First-principles data

We ran r2SCAN meta-GGA on Be2AlAsSe2 [Pmn21, no. 31] and found that its net magnetic moment μ is 0.00 Bohr magnetons per atom.
We ran optB86b-vdW on SnI2 [C2/m, no. 12] and found that its net magnetic moment μ is 0.00 Bohr magnetons per atom.
When Ni3Pd3In2Si [P-62m, no. 189] is calculated with r2SCAN meta-GGA, the net magnetic moment μ is 0.00 Bohr magnetons per atom.
When K2CO2(CO3) [Amm2, no. 38] is calculated with r2SCAN meta-GGA, the net magnetic moment μ is 0.00 Bohr magnetons per atom.
We ran r2SCAN+rVV10 on rock salt EuSe [Fm-3m, no. 225] and found that its net magnetic moment μ is 3.50 Bohr magnetons per atom. In the lab, EuSe (Fm-3m) shows a saturation moment per atom of 3.5 μB.
When ScUS3 [Cmcm, no. 63] is calculated with GGA-PBE, the net magnetic moment μ is 0.00 Bohr magnetons per atom.
When SnTe [P63/mmc, no. 194] is calculated with r2SCAN+rVV10, the net magnetic moment μ is 0.00 Bohr magnetons per atom.
We ran r2SCAN meta-GGA on TiFe5Si4 [C2/m, no. 12] and found that its net magnetic moment μ is 0.00 Bohr magnetons per atom.
We ran r2SCAN meta-GGA on SrEu2Cl6 [P-3, no. 147] and found that its net magnetic moment μ is 1.56 Bohr magnetons per atom.
We ran r2SCAN+rVV10 on LaZrF7 [P21, no. 4] and found that its net magnetic moment μ is 0.00 Bohr magnetons per atom.
When MgS2O6 [R-3] is calculated with r2SCAN meta-GGA, the net magnetic moment μ is 0.00 Bohr magnetons per atom.
We ran r2SCAN meta-GGA on CuPt-ordered In0.5Al0.5P and found that its net magnetic moment μ is 0.00 Bohr magnetons per atom.
When SrPtSi3 [I4mm, no. 107] is calculated with r2SCAN meta-GGA, the net magnetic moment μ is 0.00 Bohr magnetons per atom.
When Hf2NbHS6 [R3m] is calculated with r2SCAN+D4, the net magnetic moment μ is 0.00 Bohr magnetons per atom.
We ran r2SCAN+rVV10 on Ba(BH4)Br [R3m, no. 160] and found that its net magnetic moment μ is 0.00 Bohr magnetons per atom.
When Na2SnB3 [R-3m, no. 166] is calculated with r2SCAN meta-GGA, the net magnetic moment μ is 0.00 Bohr magnetons per atom.